Computed values

* WSe2 [P63mc]: r2SCAN+rVV10 unit-cell volume (12 atoms) 248.3 Å³